orthorhombic Ti3Sn | BEEF-vdW | volume of the conventional unit cell 288.1 Å³ | number of atoms in the cell 16
ScMg2Ru in P4mm | DFT (r2SCAN) | volume of the conventional unit cell (Z = 1) 77.76 Å³
Pt3CuAl4 in Pmmm | DFT (r2SCAN) | volume of the conventional unit cell 112.3 Å³ | number of atoms in the cell 8
Cd2HgS3 in Imm2 | DFT (r2SCAN) | volume of the conventional unit cell 307.2 Å³ | number of formula units Z 2
MoSb in P-6m2 | DFT-LDA | volume of the conventional unit cell (Z = 1) 37.81 Å³
Th7Ir3 in P63mc | DFT (r2SCAN) | volume of the conventional unit cell (20 atoms) 554.6 Å³
W2Re4B3 in Ibam | DFT (r2SCAN) | volume of the conventional unit cell (36 atoms) 422.3 Å³
ordered Sn0.25Ge0.625Si0.125 in P3m1 | GFN1-xTB (tight binding) | volume of the conventional unit cell 207.8 Å³ | number of atoms in the cell 8
CdZnS2 in Cm | DFT (PBEsol) | volume of the conventional unit cell 348.4 Å³ | number of formula units Z 4 | volume per atom 21.77 Å³
Pb5GeS4Se2 in C2/m | SevenNet-l3i5 (machine-learned potential) | volume of the conventional unit cell 645.2 Å³ | number of atoms in the cell 24
MgO in Fm-3m | DFT (PBE) | volume of the conventional unit cell 78.35 Å³ | number of atoms in the cell 8
Ba2SrCaCu in P4/mmm | PET-OMat-S (machine-learned potential) | volume of the conventional unit cell (5 atoms) 239.4 Å³ | volume per atom 47.88 Å³